First-principles data

[r²SCAN] Ba₃B₆O₁₃H₂ in Pc, 600 K: frequency at which the normalised accumulated lattice thermal conductivity for 100 nm crystallites reaches 50% = 102 cm⁻¹, frequency at which the normalised accumulated lattice thermal conductivity for 100 nm crystallites reaches 90% = 657 cm⁻¹
[r²SCAN+U] Fe₂SiO₄ in Pnma, 600 K: frequency at which the normalised accumulated lattice thermal conductivity for 100 nm crystallites reaches 50% = 84 cm⁻¹, frequency at which the normalised accumulated lattice thermal conductivity for 100 nm crystallites reaches 90% = 319 cm⁻¹
[r²SCAN+rVV10] UBa₂Cs₂S₆ in C2/m, 600 K: frequency at which the normalised accumulated lattice thermal conductivity for 100 nm crystallites reaches 50% = 38 cm⁻¹, frequency at which the normalised accumulated lattice thermal conductivity for 100 nm crystallites reaches 90% = 114 cm⁻¹
[r²SCAN+U] MoCrO₃ in R-3, 600 K: frequency at which the normalised accumulated lattice thermal conductivity for 100 nm crystallites reaches 50% = 109 cm⁻¹, frequency at which the normalised accumulated lattice thermal conductivity for 100 nm crystallites reaches 90% = 244 cm⁻¹
[r²SCAN] ZnCaSi₂N₄ in I-4, 300 K: frequency at which the normalised accumulated lattice thermal conductivity for 100 nm crystallites reaches 50% = 95 cm⁻¹, frequency at which the normalised accumulated lattice thermal conductivity for 100 nm crystallites reaches 90% = 407 cm⁻¹
[r²SCAN] PdGd₂BaO₅ in P4/mbm, 300 K: frequency at which the normalised accumulated lattice thermal conductivity for 100 nm crystallites reaches 50% = 82 cm⁻¹, frequency at which the normalised accumulated lattice thermal conductivity for 100 nm crystallites reaches 90% = 330 cm⁻¹
[r²SCAN] Ag3P11 in Cm, at 300 K: frequency at which the normalised accumulated lattice thermal conductivity for 100 nm crystallites reaches 50% = 44 cm⁻¹, frequency at which the normalised accumulated lattice thermal conductivity for 100 nm crystallites reaches 90% = 186 cm⁻¹
[r²SCAN] ZnMg₆CaO₈ in P4/mmm, 600 K: frequency at which the normalised accumulated lattice thermal conductivity for 100 nm crystallites reaches 50% = 120 cm⁻¹, frequency at which the normalised accumulated lattice thermal conductivity for 100 nm crystallites reaches 90% = 386 cm⁻¹
[r²SCAN] Re₆Sr₂S₁₁ in R-3c, 600 K: frequency at which the normalised accumulated lattice thermal conductivity for 100 nm crystallites reaches 50% = 34 cm⁻¹, frequency at which the normalised accumulated lattice thermal conductivity for 100 nm crystallites reaches 90% = 153 cm⁻¹
[r²SCAN] Ca3GaN3 in P63/m, at 300 K: frequency at which the normalised accumulated lattice thermal conductivity for 100 nm crystallites reaches 50% = 94 cm⁻¹, frequency at which the normalised accumulated lattice thermal conductivity for 100 nm crystallites reaches 90% = 235 cm⁻¹
[r²SCAN] CaP in P-62m, at 600 K: frequency at which the normalised accumulated lattice thermal conductivity for 100 nm crystallites reaches 50% = 112 cm⁻¹, frequency at which the normalised accumulated lattice thermal conductivity for 100 nm crystallites reaches 90% = 206 cm⁻¹
[r²SCAN+rVV10] Ba3Al2P4 in Pnma, at 600 K: frequency at which the normalised accumulated lattice thermal conductivity for 100 nm crystallites reaches 50% = 38 cm⁻¹, frequency at which the normalised accumulated lattice thermal conductivity for 100 nm crystallites reaches 90% = 194 cm⁻¹
[r²SCAN] Al₂S₃ in Cc, 300 K: frequency at which the normalised accumulated lattice thermal conductivity for 100 nm crystallites reaches 50% = 80 cm⁻¹, frequency at which the normalised accumulated lattice thermal conductivity for 100 nm crystallites reaches 90% = 181 cm⁻¹
[r²SCAN+U] NiO₂F in C222₁, 300 K: frequency at which the normalised accumulated lattice thermal conductivity for 100 nm crystallites reaches 50% = 86 cm⁻¹, frequency at which the normalised accumulated lattice thermal conductivity for 100 nm crystallites reaches 90% = 261 cm⁻¹
[r²SCAN] CuDy₃GeS₇ in P6₃, 600 K: frequency at which the normalised accumulated lattice thermal conductivity for 100 nm crystallites reaches 50% = 39 cm⁻¹, frequency at which the normalised accumulated lattice thermal conductivity for 100 nm crystallites reaches 90% = 95 cm⁻¹
[r²SCAN] SnZn₂SiAs₄ in I-4, 600 K: frequency at which the normalised accumulated lattice thermal conductivity for 100 nm crystallites reaches 50% = 57 cm⁻¹, frequency at which the normalised accumulated lattice thermal conductivity for 100 nm crystallites reaches 90% = 126 cm⁻¹